Simulation summary

formula & symmetry & method & result \\
\hline
FrSrAsO4 & P21/m, no. 11 & r2SCAN & unit cell volume 287.4 Å³; number of formula units Z 2 \\
bixbyite Gd2O3 & - & B3LYP & cell volume V 1294 Å³; number of atoms in the cell 80; volume per atom 16.17 Å³ \\
vacancy-ordered double perovskite Rb2PtI6 & - & PET-OMat-S (machine-learned potential) & cell volume 1531 Å³; number of formula units Z 4; volume per atom 42.52 Å³ \\
spinel Dy2CdS4 & - & r2SCAN & unit-cell volume 1417 Å³; number of atoms in the cell 56 \\
Ca4CdSn2 & R-3m, no. 166 & PBEsol & unit cell volume (hexagonal axes, Z = 3) 636.4 Å³ \\
ordered In0.25Ga0.75N & P3m1, no. 156 & GFN1-xTB (tight binding) & volume of the unit cell (16 atoms) 222.3 Å³; volume per atom 13.90 Å³ \\
Ba2Lu2Ag2SeS5 & Cm, no. 8 & r2SCAN & cell volume 589.5 Å³; number of formula units Z 2 \\
ε-FeSi & - & LDA & unit cell volume (8 atoms) 83.86 Å³ \\
MgCdMo2N4 & P-3m1, no. 164 & r2SCAN & volume of the unit cell 84.96 Å³; number of formula units Z 1 \\
1T-PdTe2 & - & r2SCAN+rVV10 & cell volume V 73.38 Å³; number of formula units Z 1 \\
Li2HSeCl & Imma & PBE & unit-cell volume 418.3 Å³; number of formula units Z 4 \\
TiClF3 & I4/m, no. 87 & r2SCAN+rVV10 & unit-cell volume 675.6 Å³; number of atoms in the cell 40 \\